DFT results

| Formula | Space group | System | Functional | Remark | Result |
|---|---|---|---|---|---|
| Ca4Ir (110) surface | I41/amd | 2 Ca termination above Ir | r2SCAN | - | surface energy 0.7 J/m2 |
| PdCuAg4 | C2/m | - | r2SCAN | - | plasma frequency 7.75 eV; rms Fermi velocity 11.5 ×10⁵ m/s; resistivity times mean free path 9.56 ×10⁻¹⁶ Ω m²; lowest plasma frequency 7.65 eV; highest plasma frequency 7.85 eV; resistivity times mean free path along best axis 9.28 ×10⁻¹⁶ Ω m² |
| La3Rh4Ga2Si2 (100) surface | Immm | La3Rh4Ga2Si2 termination above La3Rh4Ga2Si2 | r2SCAN | - | outer atoms move out from slab middle (La) -0.10 Å; outer atoms move out from slab middle (Ga) 0.23 Å; outer atoms move out from slab middle (Si) -0.03 Å |
| Ba6In2OF | Fm-3m | - | r2SCAN+rVV10 | - | interband ε2 (3 eV) 6.3; interband ε2 (5 eV) 2.9 |
| Sc4Zr3O12 | P1 | - | r2SCAN | signs depend on the cell's orientation | electrons' part of the Pockels coefficient (r22) 0.08 pm/V; electrons' part of the Pockels coefficient (r32) -0.07 pm/V; electrons' part of the Pockels coefficient (r11) 0.05 pm/V; electrons' part of the Pockels coefficient (r12) -0.02 pm/V; electrons' part of the Pockels coefficient (r33) 0.01 pm/V; electrons' part of the Pockels coefficient (r43) -0.07 pm/V |
| wurtz-stannite Li2CdSiS4 | - | point defect In_Cd | r2SCAN with HSE06 band edges | - | emission width at 300 K (hole capture at charge 0) 0.53 eV |
| Pr3Si2S8I | C2/c | - | r2SCAN | - | strongest infrared line 550 cm-1; strongest infrared line's intensity 795 km/mol; total infrared intensity 5834 km/mol; highest polar longitudinal frequency 578 cm-1 |
| NbV3Mo2 | P4/mmm | - | r2SCAN | - | width of hyperbolic range 0.00 eV; mean interband ε2 from 800 to 2500 nm 46 |
| La8CoNi2Rh | P2/m | - | r2SCAN | elastically unstable | elastic constant (C11) 25.9 GPa; elastic constant (C12) 33.5 GPa; elastic constant (C13) 17.2 GPa; elastic constant (C22) 61.9 GPa; elastic constant (C23) 32.0 GPa; elastic constant (C33) 69.2 GPa |
| In4As2NP | Cm | uniaxially strained by +3% along [001] | r2SCAN | - | lowest optical phonon at the zone centre (negative if imaginary) 37.71 cm⁻¹ |
| WRu3 | P63/mmc | - | r2SCAN | - | phonon-limited resistivity at 300 K 28 μΩ cm |
| Ba3Rh2MoO9 | P63/mmc | at 300 K | r2SCAN | - | median free path (heat carriers) 23 nm; median speed (heat carriers) 2.6 km/s; median lifetime (heat carriers) 8.3 ps |